Calculated properties

When K2MgB4N4H20 (I41/a) is calculated with DFT (r2SCAN), the mh* (ab plane) is 5.1 mₑ and the hole effective mass along the c axis is 17 mₑ.
When BaBi2SnS6 (R3) is calculated with r²SCAN+rVV10 and r²SCAN, the dimensionless Fröhlich coupling strength for electrons is 1.80, the polaron binding energy for electrons is 54 meV, the polaron mass for electrons is 1.4 mₑ, the hole Fröhlich coupling constant is 1.25, the binding energy of the hole polaron is 37 meV and the hole polaron effective mass is 0.61 mₑ.
When VMoB3 (Amm2) (1 + 1 superlattice) is calculated with hybrid DFT (HSE06), the formation energy is -0.67 eV/atom.
We ran r²SCAN+SOC on conduction electrons in ZnZrNb2O8 (P2) and found that its thermoelectric power at 600 K and a carrier density of 1e+18 cm⁻³ is -795 uV/K, its thermoelectric power at 600 K and a carrier density of 1e+19 cm⁻³ is -596 uV/K, its thermoelectric power at 600 K and a carrier density of 1e+20 cm⁻³ is -399 uV/K and its thermoelectric power at 600 K and a carrier density of 1e+21 cm⁻³ is -208 uV/K.
We ran DFT-LDA on HfRu3Si4 (Pm) and found that its theoretical band gap is 0.00 eV.
We ran DFT (r2SCAN) on ScMg2Al (Pmmm) and found that its elastic stiffness C44 is 46.9 GPa, its elastic stiffness C55 is 65.8 GPa and its elastic stiffness C66 is 69.2 GPa.
When YPd2Au5 (Pbam) is calculated with DFT (r2SCAN), the 450 nm reflectance is 49 %, the 550 nm reflectance is 53 %, the 633 nm reflectance is 57 % and the 650 nm reflectance is 58 %.
We ran DFT (r2SCAN) on Zr2TiN2 (C2/m) and found that its free-carrier plasma frequency is 3.25 eV, its √⟨v_F²⟩ is 4.02 ×10⁵ m/s, its product of resistivity and mean free path is 20.5 ×10⁻¹⁶ Ω m², its plasma frequency along the direction where it is lowest is 2.46 eV, its largest intraband plasma frequency is 4.03 eV and its electrical resistivity times electron mean free path (ρ·λ) for transport along the best axis is 14.9 ×10⁻¹⁶ Ω m².
When CsMnF4 (P4/n) is calculated with r²SCAN+U, the vibrational Helmholtz energy A_vib at 50 K is 44 meV per atom, the vibrational Helmholtz energy A_vib at 100 K is 40 meV per atom, the vibrational Helmholtz energy A_vib at 200 K is 22 meV per atom, the vibrational Helmholtz energy A_vib at 298 K is -5 meV per atom, the vibrational Helmholtz energy A_vib at 600 K is -129 meV per atom and the vibrational Helmholtz energy A_vib at 1000 K is -351 meV per atom.
When the (101) surface plane of Ba2Rh3IrGe4 (P-4m2) (2 Ge termination above RhIr) is calculated with DFT (r2SCAN), the work function Φ is 4.22 eV.
When Mg3Zn3S2Se2Te2 (P1) is calculated with DFT-LDA (remark: doubtful: it includes the strain energy of another functional's geometry), the formation energy is -0.86 eV/atom.
We ran r²SCAN with HSE06 band edges on Zr on Bi's site in α-Bi2O3 (P21/c) (site 4e at 0.46 0.54 0.72) (remark: further charges may be stable) and found that its ZPL position for hole capture by a center of charge -1 is 2.73 eV, its relaxation energy for hole capture in charge state -1 is 1.37 eV, its average phonon energy ⟨ħω⟩ for hole trapping at a defect of charge -1 is 24 meV, its lower-bound estimate of the Huang–Rhys parameter S for hole trapping in charge state -1 is 56.2, its ΔEb (classical, nonradiative hole capture, q = -1) is 0.34 eV and its peak photon energy emitted if hole capture by the -1 charge state is radiative is 1.36 eV.